{"formula": "Ge2 Se1 Te1", "sg": "R-3m, no. 166", "xc": "HSE06+D3", "net spin moment [μ_B/atom]": 0.00}
{"formula": "Rb2PtH4", "sg": "I4/mmm", "xc": "HSE06", "calculated minimum direct band gap [eV]": 3.71}
{"formula": "ZrMoSi2", "sg": "R-3m", "xc": "r²SCAN", "cell volume per atom [Å³/atom]": 17.4}
{"formula": "NiSnO2(OH)2", "sg": "P21/c", "xc": "r2SCAN+rVV10", "net spin moment [μ_B/atom]": 0.00}